DFT results

Task: estimate the G0W0@r2SCAN, with spin-orbit coupling where it matters, averaged at 300 K, over all directions result for Nb$_4$ZnS$_8$ (F$\bar{4}$3m) (start: r²SCAN, carriers: electrons).
Answer: mean electron mass by G0W0 1.23 mₑ